{"formula": "Au2Cu2SnBi", "sg": "Cmcm", "xc": "PBEsol", "remark": "doubtful", "ΔE vs. I4mm order [meV atom⁻¹]": 0.898}